Calculated properties

B4PAsSb2 (I-42m) / SevenNet-l3i5 (machine-learned potential) / conventional cell volume 243.1 Å³ / number of formula units Z 2 / volume per atom 15.19 Å³